DFT results

With HSEsol, we obtain for CO2 [No. 205] a calculated energy band gap of 8.50 eV.